First-principles data

Crystal	Symmetry	System	Theory	Remark	Result	experiment
BiLaPd	F-43m, No. 216	-	r2SCANh	-	isotropic shear modulus 36.5 GPa; isotropic Young's modulus 94.7 GPa; isotropic Poisson's ratio 0.297; elastic constant C11 138 GPa; elastic constant C12 47.7 GPa; elastic constant C13 47.7 GPa	Young's modulus = 83 GPa (half-Heusler, polycrystal, spark plasma sintered, PEM)
As4Ni4Ta5	I4/m, No. 87	-	DFT (r2SCAN)	-	bulk modulus 212 GPa	-
Cu3FeS4	I-42m, No. 121	-	DFT (r2SCAN)	-	shear modulus 22 GPa; Young's modulus 61 GPa	-
rhombohedral potassium niobate	-	-	DFT (r2SCAN)	-	largest coupling of a longitudinal thickness vibration 56.2 %; largest longitudinal piezoelectric stress coefficient 7.37 C/m²; largest transverse coefficient e31,f of a clamped film 14.82 C/m²; largest longitudinal piezoelectric voltage coefficient 114.0 mV m/N; largest harvesting figure e31,f²/ε 135.9 GPa; hydrostatic piezoelectric coefficient 21.5 pC/N	-
CuRu7	Fm-3m, No. 225	-	PET-OMat-S (machine-learned potential)	-	bulk modulus 270 GPa	-
Cd2MgSe3	Cc, No. 9	-	at 0 K, r2SCAN	-	largest clamped Pockels coefficient r 3.69 pm/V; largest clamped n³r over the permittivity along the field 5.53 pm/V; clamped n³r in the best direction 48.2 pm/V	-
O10Sr4Zr3	I4/mmm, No. 139	under uniaxial strain of +3% in the [100] direction	TM	-	hole mass (harmonic mean over directions) 1.524 m_e	-
BeI3Rb	C2/m, No. 12	substitutional Se on the I site (3-fold site), sublattice concentration 1/18	hybrid DFT (HSE06)	-	lattice constant a 13.18 Å; lattice constant b 10.19 Å; lattice constant c 6.145 Å; mean distance from the doped site to its 2 nearest neighbours 2.199 Å; change in volume per atom -0.840 %	-
BaNiRh2	R3m, No. 160	-	DFT (r2SCAN)	metallic, and in good metals electrons carry most of the heat	bulk over shear modulus 2.75; longitudinal sound speed 4.06 km/s; transverse sound speed 2.01 km/s; mean sound speed 2.26 km/s; Debye temperature 239 K; minimum lattice thermal conductivity 0.57 W/(m K)	-
Ag2HgS2Se2Si	C2, No. 5	-	HSE06+SOC	-	undoped carriers of each sign (900 K) 2e+16 per cm³	-
Cu2Pt3Zn	P-3m1, No. 164	-	DFT (r2SCAN)	-	electrons per atom (filled shells, Pt 5d) 9.3; band centre from the Fermi level (filled shells, Pt 5d) -2.95 eV; electrons per atom (filled shells, Cu 3d) 9.7; band centre from the Fermi level (filled shells, Cu 3d) -2.28 eV; electrons per atom (filled shells, Zn 3d) 10; band centre from the Fermi level (filled shells, Zn 3d) -7.04 eV	-
GeSiTi2Zr2	P4mm, No. 99	under biaxial strain of +2% in the (001) plane	hybrid DFT (HSE06)	-	lowest optical phonon at the zone centre (negative if imaginary) 126.6 cm⁻¹	-
Hf3S4SeTe	-	atomically thin sheet	DFT (LDA)	-	ionization energy 5.8 eV	-
AgHfNb	P4/nmm, No. 129	-	DFT-PBEsol	without LO-TO splitting	highest zone-center phonon 238 cm⁻¹	-
Al2PSb	Pmc21	-	hybrid DFT (HSE06)	-	calculated band gap 1.5 eV	-
CoCr8	I4/mmm, No. 139	under biaxial strain of +1.5% in the (001) plane	DFT (r2SCAN)	doubtful	magnetic moment 0.4 μB per atom	-
Mg3Ni5O8	R-3m, No. 166	-	r2SCAN+U	-	electron mass (in the ab plane) 1.7 m_e; electron mass (along c) 1.5 m_e	-
Br5Cs2FRe	I4mm, No. 107	-	r2SCAN+rVV10	-	hole mass (in the ab plane) 4.1 m_e; hole mass (along c) 2.4 m_e	-
Mn5MoTi4	P4/mmm, No. 123	-	DFT (r2SCAN)	-	log moment slope with log volume 5.08; hydrostatic bulk modulus 149 GPa	-
V2RhIr5	Amm2	-	DFT (r2SCAN)	-	colour CIELAB (L*) 85; colour CIELAB (a*) 0.00; colour CIELAB (b*) -3; colour CIELAB (C*) 3	-
N4UW	P4/mmm, No. 123	under biaxial strain of +1% in the (001) plane	LDA+SOC	-	density of states within about 0.2 eV of the Fermi level 0.482 states/eV per atom	-
Zr2TaPd	P4/mmm	-	DFT (r2SCAN)	-	width of hyperbolic range 0.00 eV; mean interband ε2 from 800 to 2500 nm 47	-
ZnIn2TeSe3	P1	Sn on In's site, site 1a at 0.26 0.77 0.51, in the growth that favours it most	r2SCAN+rVV10 with HSE06 band edges	-	formation energy with Fermi level at valence band top (charge +1) -0.29 eV; formation energy with Fermi level at valence band top (charge -1) 2.26 eV	-
Pnnm NiSb2(110) on P21/c Ca3WO6(10-1)	-	-	r2SCAN+rVV10	-	shortest distance across 1.90 Å; interface dipole 0.00201 eV	-
Al4W	Cm, No. 8	(001) slab, top layer W, then 2 Al	DFT (r2SCAN)	-	work function 3.8 eV	-
MoTa2	P4/mmm, No. 123	-	DFT (r2SCAN)	-	states at Fermi level with spin-orbit coupling 0.87 per eV per atom	-
BaCuP3Si2	P21/m, No. 11	Ba monovacancy, at the chemical potential limit most favorable to the defect	r2SCAN with HSE06 band edges	further charges may be stable	formation energy with Fermi level at valence band top (charge -2) 3.14 eV	-
C12H12Br2CdN2	C2/c, No. 15	-	r2SCAN+rVV10 shifted to the HSE06 gap	-	refractive index at long wavelengths 1.86; electronic permittivity 3.44; refractive index at 589 nm 1.93; birefringence at long wavelengths 0.399; birefringence at 589 nm 0.488; Abbe number 15	-
TaFeB4	P6/mmm	-	DFT-PBEsol	-	elastic constant C33 475.4 GPa; elastic constant C44 204.2 GPa; Poisson's ratio (Hill average) 0.236; longitudinal speed of sound in a polycrystal 7.839 km/s; transverse speed of sound in a polycrystal 4.607 km/s; elastic Debye temperature 761.8 K	-
Ir2PbY5	I4/mcm, No. 140	-	DFT (r2SCAN)	-	plasma frequency 2.16 eV; rms Fermi velocity 2.25 ×10⁵ m/s; resistivity times mean free path 26.9 ×10⁻¹⁶ Ω m²; lowest plasma frequency 2.15 eV; highest plasma frequency 2.18 eV; resistivity times mean free path along best axis 24.6 ×10⁻¹⁶ Ω m²	-
FeMg2Y2	I4/mmm, No. 139	-	DFT (r2SCAN)	-	states at the Fermi level per eV per atom of its element (Y 4d) 0.58; states at the Fermi level per eV per atom of its element (Fe 3d) 1.40	-
GeSSnTe	R3m, No. 160	under biaxial strain of +0.8% in the (0001) plane	hybrid DFT (HSE06)	doubtful: the k-points may have missed a band edge, or a crossing of bands	calculated band gap 0.4 eV	-